DFT results

With r2SCAN meta-GGA, we obtain for PdTe$_5$ (10-1) (P2/m) a γ$_{surf}$ of 0.25 J/m².

With r2SCAN meta-GGA, we obtain for Mg$_3$Zr$_4$ (101) (I4/mmm) (9.1-Å-thick slab) a γ$_{surf}$ of 1.56 J/m².

Calculations on Mo$_2$Cr (0001) (P-3m1) (13.2-Å-thick slab) with SOGGA yield a γ$_{surf}$ of 3.47 J/m².

Calculations on CdHg$_2$SeTe$_2$ (100) (Cmc2$_1$) (20.2-Å-thick slab) with GGA-PBEsol yield a γ$_{surf}$ of 0.16 J/m².

Calculations on YPt$_4$B (10-10) (P6/mmm) with r2SCAN meta-GGA yield a γ$_{surf}$ of 1.58 J/m².

Calculations on Y$_3$Au$_4$Ga$_7$ (20-1) (C2/m) with r2SCAN meta-GGA yield a γ$_{surf}$ of 1.13 J/m².

With GGA-PBEsol, we obtain for La$_2$Au (012) (Pnma) a γ$_{surf}$ of 0.97 J/m².

With r2SCAN+D3(BJ), we obtain for BaPdIn (10-10) (P-62m) (6.7-Å-thick slab) (remark: doubtful: it includes the strain energy of another functional's geometry) a γ$_{surf}$ of 0.77 J/m².